DFT results

| Crystal | Space group | Functional | Cell volume (12 atoms) [Å³] |
|---|---|---|---|
| Mg₂Si | Fm-3m | rSCAN | 252.6 |